strontium tetrahydroborate [Pbcn] / r2SCAN / phonon free energy at 50 K 197 meV atom⁻¹ / phonon free energy at 100 K 196 meV atom⁻¹ / phonon free energy at 200 K 189 meV atom⁻¹ / phonon free energy at 298 K 178 meV atom⁻¹ / phonon free energy at 600 K 125 meV atom⁻¹ / phonon free energy at 1000 K 16 meV atom⁻¹
MnV(PO4)2F2 [P-1] / r2SCAN+U / phonon free energy at 50 K 88 meV atom⁻¹ / phonon free energy at 100 K 87 meV atom⁻¹ / phonon free energy at 200 K 80 meV atom⁻¹ / phonon free energy at 298 K 66 meV atom⁻¹ / phonon free energy at 1000 K -156 meV atom⁻¹
CsHoSiS4 [P212121] / r2SCAN+rVV10 / phonon free energy at 50 K 40 meV atom⁻¹ / phonon free energy at 100 K 36 meV atom⁻¹ / phonon free energy at 200 K 17 meV atom⁻¹ / phonon free energy at 298 K -12 meV atom⁻¹ / phonon free energy at 600 K -141 meV atom⁻¹ / phonon free energy at 1000 K -369 meV atom⁻¹
Hg3Te2S [Cmc21] / r2SCAN+rVV10 / phonon free energy at 50 K 15 meV atom⁻¹ / phonon free energy at 100 K 4 meV atom⁻¹ / phonon free energy at 200 K -33 meV atom⁻¹ / phonon free energy at 298 K -82 meV atom⁻¹ / phonon free energy at 600 K -275 meV atom⁻¹ / phonon free energy at 1000 K -591 meV atom⁻¹
Cs2CuF4 [Cmce] / r2SCAN / phonon free energy at 50 K 34 meV atom⁻¹ / phonon free energy at 100 K 29 meV atom⁻¹ / phonon free energy at 200 K 8 meV atom⁻¹ / phonon free energy at 298 K -24 meV atom⁻¹ / phonon free energy at 600 K -162 meV atom⁻¹ / phonon free energy at 1000 K -404 meV atom⁻¹
La3Ni4Ge4 [Immm] / r2SCAN / phonon free energy at 50 K 25 meV atom⁻¹ / phonon free energy at 100 K 20 meV atom⁻¹ / phonon free energy at 200 K -3 meV atom⁻¹ / phonon free energy at 298 K -37 meV atom⁻¹ / phonon free energy at 600 K -186 meV atom⁻¹ / phonon free energy at 1000 K -443 meV atom⁻¹
TaVO4 [C2/m] / r2SCAN+U / phonon free energy at 50 K 71 meV atom⁻¹ / phonon free energy at 100 K 70 meV atom⁻¹ / phonon free energy at 200 K 63 meV atom⁻¹ / phonon free energy at 298 K 48 meV atom⁻¹ / phonon free energy at 600 K -33 meV atom⁻¹ / phonon free energy at 1000 K -195 meV atom⁻¹
AgCoPO4 [P-1] / r2SCAN+U / phonon free energy at 50 K 76 meV atom⁻¹ / phonon free energy at 100 K 74 meV atom⁻¹ / phonon free energy at 200 K 62 meV atom⁻¹ / phonon free energy at 298 K 43 meV atom⁻¹ / phonon free energy at 600 K -49 meV atom⁻¹ / phonon free energy at 1000 K -224 meV atom⁻¹
Ba2InGaO5 [Imma] / r2SCAN / phonon free energy at 50 K 50 meV atom⁻¹ / phonon free energy at 100 K 47 meV atom⁻¹ / phonon free energy at 200 K 33 meV atom⁻¹ / phonon free energy at 298 K 10 meV atom⁻¹ / phonon free energy at 600 K -100 meV atom⁻¹ / phonon free energy at 1000 K -303 meV atom⁻¹
rhombohedral CaC6 / r2SCAN / phonon free energy at 50 K 139 meV atom⁻¹ / phonon free energy at 100 K 138 meV atom⁻¹ / phonon free energy at 200 K 133 meV atom⁻¹ / phonon free energy at 298 K 125 meV atom⁻¹ / phonon free energy at 600 K 75 meV atom⁻¹ / phonon free energy at 1000 K -35 meV atom⁻¹
Tb3FeAlS7 [P63] / r2SCAN / phonon free energy at 50 K 38 meV atom⁻¹ / phonon free energy at 100 K 34 meV atom⁻¹ / phonon free energy at 200 K 18 meV atom⁻¹ / phonon free energy at 298 K -9 meV atom⁻¹ / phonon free energy at 600 K -133 meV atom⁻¹ / phonon free energy at 1000 K -356 meV atom⁻¹
GeP3 [R-3m] / r2SCAN+rVV10 / phonon free energy at 50 K 46 meV atom⁻¹ / phonon free energy at 100 K 44 meV atom⁻¹ / phonon free energy at 200 K 31 meV atom⁻¹ / phonon free energy at 298 K 9 meV atom⁻¹ / phonon free energy at 600 K -98 meV atom⁻¹ / phonon free energy at 1000 K -299 meV atom⁻¹